First-principles data

When NiFe in #10 is calculated with HSEsol (remark: another spin order may be lower), the total magnetic moment is 3.71 μB per formula unit.